DFT results

Within r²SCAN+U, K2CoO2 (space group P21/c) is found to have a total spin moment per formula unit of 0.00 μB.